First-principles data

r²SCAN+rVV10 predicts that AgTe3I [Pmna] has a V<sub>zz</sub> at the Ag nucleus of -3.50 ×10²¹ V/m², an Ag quadrupolar asymmetry parameter η<sub>Q</sub> of 0.35, a V<sub>zz</sub> at the I nucleus of 22.9 ×10²¹ V/m², an I quadrupolar asymmetry parameter η<sub>Q</sub> of 0.70, a magnitude of the I quadrupole coupling constant of 381 MHz and a highest nuclear quadrupole resonance frequency of iodine of 106 MHz.
r²SCAN predicts that Mg14CoGa [Amm2] has a V<sub>zz</sub> at the Co nucleus of -1.91 ×10²¹ V/m², a Co quadrupolar asymmetry parameter η<sub>Q</sub> of 0.40, a magnitude of the Co quadrupole coupling constant of 19.3 MHz, a highest nuclear quadrupole resonance frequency of cobalt of 4.08 MHz, a V<sub>zz</sub> at the Ga nucleus of -0.96 ×10²¹ V/m² and a Ga quadrupolar asymmetry parameter η<sub>Q</sub> of 0.97.